DFT results

Compound & Space group & Theory & Result \\
\hline
In$_{4}$Te$_{3}$ & Pnnm & PBE+D3 & unit cell volume 886.5 Å³; number of formula units Z 4; volume per atom 31.66 Å³ \\
Mg$_{6}$Zr$_{21}$C$_{26}$ & Fm$\bar{3}$m & r²SCAN & unit cell volume (Z = 4) 2809 Å³ \\
ZrSiP$_{2}$ & Pm & PET-OMAD-S (machine-learned potential) & cell volume V 65.80 Å³; number of formula units Z 1; volume per atom 16.45 Å³ \\
PtAu2 & P-3m1 & r2SCAN+D4 & volume of the unit cell 49.50 Å³; number of formula units Z 1 \\
Mn$_{2}$Ge & Fmmm & r²SCAN & conventional cell volume (Z = 4) 173.3 Å³; volume per atom 14.44 Å³ \\
CaCo$_{2}$Ge$_{2}$ & I4/mmm & PBEsol & unit cell volume (10 atoms) 156.6 Å³ \\
TiHf$_{5}$Zr$_{3}$ & P$\bar{6}$2m & r²SCAN & unit cell volume 195.8 Å³; number of atoms in the cell 9 \\
NdCoSb$_{2}$ & P4/nmm & PBEsol+U & unit cell volume 179.7 Å³; number of atoms in the cell 8 \\
ordered Cd$_{0.5}$Hg$_{0.25}$Zn$_{0.25}$Se$_{0.75}$S$_{0.25}$ & Pmm2 & PBEsol+D3(BJ) & unit cell volume (8 atoms) 199.9 Å³ \\
Ag$_{2}$PbSeS$_{2}$ & Cmc2$_{1}$ & HSE06+D3 & unit cell volume 609.8 Å³; number of atoms in the cell 24 \\
TiTaNbC3 & P-3m1 & MS-B86bl & unit cell volume (12 atoms) 130.1 Å³; volume per atom 10.85 Å³ \\
SrHfO3 & R-3c & MACE-MPA-0 (machine-learned potential) & conventional cell volume (hexagonal axes) 418.6 Å³; number of atoms in the cell 30; volume per atom 13.95 Å³ \\
MoSe$_{2}$ & P$\bar{6}$m2 & r2SCAN+rVV10 & volume of the unit cell 123.9 Å³; number of formula units Z 2 \\
Cd$_{2}$HgTe$_{3}$ & Cmc2$_{1}$ & PET-OMAD-S (machine-learned potential) & volume of the unit cell (Z = 4) 824.9 Å³ \\
Si$_{2}$H$_{4}$Cl$_{3}$ & P1 & r2SCAN+D4 & cell volume V 372.1 Å³; number of formula units Z 2 \\
Rh$_{2}$ZnIn & P4/mmm & BEEF-vdW & unit-cell volume 62.46 Å³; number of formula units Z 1; volume per atom 15.61 Å³ \\
BaCaZr$_{2}$O$_{6}$ & Imm2 & rigid-ion Morse (force field) & unit cell volume 280.7 Å³; number of formula units Z 2 \\
Pb$_{4}$Hf$_{3}$RuO$_{12}$ & P4/mmm & r²SCAN & cell volume (20 atoms) 271.4 Å³; volume per atom 13.57 Å³ \\
ordered In$_{0.5}$Ga$_{0.5}$As$_{0.25}$Sb$_{0.75}$ & Amm2 & MACE-MPA-0 (machine-learned potential) & unit-cell volume (16 atoms) 502.1 Å³ \\
cubic Laves phase SrAl$_{2}$ & - & r²SCAN & unit cell volume 564.0 Å³; number of formula units Z 8; volume per atom 23.50 Å³ \\
NdScNi & Pnma & BEEF-vdW & volume of the conventional unit cell (12 atoms) 270.7 Å³ \\
BaAg$_{2}$SiS$_{4}$ & I$\bar{4}$2m & HSE06 & unit-cell volume (16 atoms) 372.2 Å³ \\
Zn2SSe & P-4m2 & vdW-DF-cx & unit cell volume 84.14 Å³; number of formula units Z 1 \\
fluorite-type CoSi$_{2}$ & Fm$\bar{3}$m & r²SCAN & volume of the unit cell (12 atoms) 151.5 Å³ \\
marcasite-type RuTe2 & Pnnm & PBE & volume of the conventional unit cell (Z = 2) 140.7 Å³ \\
TiMnRhPb & F$\bar{4}$3m & vdW-DF3-opt1 & volume of the unit cell 243.7 Å³; number of formula units Z 4 \\
CaMg$_{2}$S$_{3}$ & P$\bar{3}$m1 & optB88-vdW & unit-cell volume (Z = 1) 118.1 Å³ \\
Ta6NiAu & Pm-3 & r²SCAN & conventional cell volume (Z = 1) 136.0 Å³ \\
CuHg$_{2}$AlS$_{4}$ & I$\bar{4}$2m & r²SCAN & conventional cell volume 350.3 Å³; number of formula units Z 2 \\
rock-salt InP & - & r²SCAN & cell volume (Z = 4) 166.0 Å³ \\
NiAuSn2 & P-3m1 & PBE & unit cell volume (Z = 1) 80.89 Å³ \\
Ti2TaVN2 & P4mm & PBEsol & unit cell volume 70.05 Å³; number of formula units Z 1 \\